KIrSe2 [P-3m1, trigonal]
functional: DFT-PBEsol
cell volume (4 atoms): 90.98 Å³

TaTiRu2 [P4/mmm]
functional: DFT-PBE
unit-cell volume: 61.44 Å³
number of atoms in the cell: 4

ScCuF6 [R-3m, rhombohedral]
functional: DFT-r2SCAN
unit-cell volume (hexagonal axes): 245.0 Å³
number of formula units Z: 3

TiCuAl2 [P3m1, trigonal]
functional: PET-MAD-S 1.6 (machine-learned potential)
volume of the conventional unit cell: 60.25 Å³
number of atoms in the cell: 4